First-principles data

compound  symmetry  functional  result
tetragonal niobium arsenide  I41md, no. 109  PET-OMat-S+D3(BJ) (machine-learned potential)  cell volume (Z = 4) 138.0 Å³; volume per atom 17.25 Å³
Mg3Sb2  P-3m1  PBEsol  conventional cell volume (Z = 1) 129.1 Å³; volume per atom 25.82 Å³
CdZnS2  P-4m2  PBEsol  volume of the unit cell 87.22 Å³; number of formula units Z 1
orthorhombic Ag21AlSn2  Immm, no. 71  MACE-MPA-0 (machine-learned potential)  unit cell volume 879.9 Å³; number of formula units Z 2; volume per atom 18.33 Å³